Calculated properties

Formula, Space group, Theory, Absorption threshold for vertical transitions at α = 1 μm⁻¹ [eV], Calculated energy difference ΔE (absorption onset minus band gap) [eV], Absorption threshold for vertical transitions at α = 10 μm⁻¹ [eV], α_direct at λ = 589 nm [per μm], η_max of an ideal 0.5 μm thick solar cell (direct transitions only) [%]
MnIn2Cl2F2, C2/m, r2SCAN+U+rVV10 shifted to the HSE06 gap, 3.07, 0.33, 3.21, 0.00, 3.3
Bi2GeO5, Cm, r2SCAN shifted to the HSE06 gap, 3.55, 0.49, 4.15, 0.00, 0.9
laurionite (lead hydroxide chloride), -, r2SCAN shifted to the HSE06 gap, 4.52, 0.08, 5.09, 0.00, 0.0
Bi3O4Cl, C2/c, r2SCAN shifted to the HSE06 gap, 3.73, 0.12, 4.50, 0.00, 0.5